Simulation summary

When hexagonal CaCuGe [P-6m2] is calculated with GGA-PBEsol, the unit cell volume is 57.01 Å³ and the number of formula units Z is 1.
We ran r2SCAN meta-GGA on tetragonal TiOF2 (titanyl fluoride) [P4/mmm] and found that its unit cell volume (Z = 1) is 56.11 Å³.
When monoclinic CoGa2VTe6 [P2/m] is calculated with r2SCAN+rVV10, the unit cell volume (Z = 2) is 526.6 Å³ and the volume per atom is 26.33 Å³.
When Ti3MoGa2 [Cmmm] is calculated with r2SCAN meta-GGA, the unit cell volume (Z = 2) is 187.4 Å³.
We ran HSE06 hybrid DFT on SrPb3Po4 [Pm-3m] and found that its unit cell volume (Z = 1) is 300.1 Å³.
When trigonal InGaSb2 [P3m1] is calculated with PET-OMat-S+D3(BJ) (machine-learned potential), the unit cell volume is 127.8 Å³, the number of formula units Z is 1 and the volume per atom is 31.96 Å³.
When FeCo2Pt3 [P4/mmm] is calculated with EAM (force field), the unit cell volume is 77.14 Å³ and the number of atoms in the cell is 6.
We ran r2SCAN meta-GGA on TiTaNbN3 [P3m1] and found that its unit cell volume (Z = 1) is 61.98 Å³.
When bcc elemental rubidium is calculated with r2SCAN meta-GGA, the unit cell volume is 187.6 Å³ and the number of atoms in the cell is 2.
When tetragonal K2AlTlTe4 [I-42m] is calculated with r2SCAN meta-GGA, the unit cell volume is 550.9 Å³ and the number of formula units Z is 2.
When orthorhombic HfNbTi2Si4 [Pmmm] is calculated with GGA-PBEsol, the unit cell volume is 122.2 Å³ and the number of atoms in the cell is 8.
We ran HSE06 hybrid DFT on double perovskite strontium copper tellurate and found that its unit cell volume (20 atoms) is 250.8 Å³.
When SrAu2O4 [I41/a] is calculated with MACE-MPA-0 (machine-learned potential), the unit cell volume is 410.3 Å³, the number of formula units Z is 4 and the volume per atom is 14.65 Å³.
When orthorhombic RhP (rhodium monophosphide) [Pnma] is calculated with r2SCAN+rVV10, the unit cell volume (8 atoms) is 110.5 Å³ and the volume per atom is 13.81 Å³.
When tetragonal In3GaSb4 [I-42m] is calculated with PET-OMAD-S (machine-learned potential), the unit cell volume is 527.5 Å³ and the number of formula units Z is 2.
We ran HSE06 hybrid DFT on orthorhombic SrCaRh4Sn4 [Cmmm] and found that its unit cell volume is 440.5 Å³, its number of formula units Z is 2 and its volume per atom is 22.02 Å³.
When cubic praseodymium dihydride is calculated with optB86b-vdW, the unit cell volume (Z = 4) is 169.1 Å³.
We ran r2SCAN+D3(BJ)-ATM on orthorhombic Al (aluminium) [Cmcm] and found that its unit cell volume is 67.91 Å³ and its number of atoms in the cell is 4.
We ran GGA-PBEsol on D022 vanadium trialuminide and found that its unit cell volume is 115.2 Å³ and its number of formula units Z is 2.
When monoclinic Y3As2Se [C2/m] is calculated with PET-OMat-S (machine-learned potential), the unit cell volume (Z = 2) is 294.1 Å³ and the volume per atom is 24.51 Å³.
When TiNbO4 [I-4m2] is calculated with GGA-PBEsol, the unit cell volume is 145.5 Å³ and the number of atoms in the cell is 12.
We ran r2SCAN meta-GGA on cubic Fe3GeH [Pm-3m] and found that its unit cell volume is 51.45 Å³ and its number of formula units Z is 1.
When tetragonal HfH (hafnium monohydride) [P42/mmc] is calculated with r2SCAN meta-GGA, the unit cell volume (4 atoms) is 49.40 Å³.
When monoclinic Ba2SrTaO6 [C2/m] is calculated with SevenNet-0 (machine-learned potential), the unit cell volume (20 atoms) is 338.1 Å³.